Calculated properties

O2 Te1 (space group Fdd2, #43), under uniaxial strain of +2% in the [010] direction
functional: hybrid DFT (HSE06)
maximum first-shell O–neighbour separation r_max: 2.129 Å
average strain perpendicular to the loading direction: -0.664 %

molybdenum oxide MoO3 (space group Cmcm, #63), under biaxial strain of -1.6% in the (100) plane
functional: r2SCAN+rVV10
maximum first-shell O–neighbour separation r_max: 1.917 Å
perpendicular strain ε⊥ along the (100) normal: 0.256 %

C4H12Br6O4Ta2 (space group P-1, #2), at 0.5 GPa
functional: r2SCAN+D3(BJ)
maximum first-shell O–neighbour separation r_max: 1.450 Å
volumetric strain: -3.954 %

lanthanum copper oxide La2CuO4 (space group Cmce, #64), under biaxial strain of -1% in the (001) plane
functional: DFT (r2SCAN)
maximum first-shell O–neighbour separation r_max: 2.710 Å
perpendicular strain ε⊥ along the (001) normal: 1.238 %